DFT results

Q: What does PBE+D3(BJ) give for CaBiS2F (P4/nmm)?
A: The conventional cell volume (Z = 2) is 211.2 Å³.

Task: estimate the SevenNet-0 (machine-learned potential) result for V3PdAu (Fmm2).
Answer: conventional cell volume (Z = 4) 284.6 Å³ and volume per atom 14.23 Å³